{"compound": "tetragonal ZrTaNb", "space_group": "I4mm", "method": "DFT (PBEsol)", "Debye temperature from elastic wave velocities [K]": 256.6}
{"compound": "tetragonal ordered CsBa0.5Sr0.5Cl3", "space_group": "P4/m", "method": "DFT (PBEsol)", "Debye temperature from elastic wave velocities [K]": 160.2}
{"compound": "trigonal ordered LuTlS0.5Se1.5", "space_group": "P3m1", "method": "DFT (PBEsol)", "Debye temperature from elastic wave velocities [K]": 202.0}
{"compound": "triclinic ordered In0.25Ga0.75Sb0.25As0.75", "space_group": "P1", "method": "DFT (PBEsol)", "Debye temperature from elastic wave velocities [K]": 279.0}